Calculated properties

* TaNb5Si4 (P4/m): PET-OMat-S (machine-learned potential) B0 192 GPa